DFT results

| Crystal | Symmetry | Method | C 2p electron count per atom (filled states) | Band center ε_2p − E_VBM of occupied C states [eV] | H 1s electron count per atom (filled states) | Band center ε_1s − E_VBM of occupied H states [eV] | N 2p electron count per atom (filled states) | Band center ε_2p − E_VBM of occupied N states [eV] |
|---|---|---|---|---|---|---|---|---|
| C₂₀H₁₂N₄S₄ | P1̄, #2 | r²SCAN+rVV10 | 2.7 | -5.42 | 0.7 | -6.41 | 3.6 | -4.15 |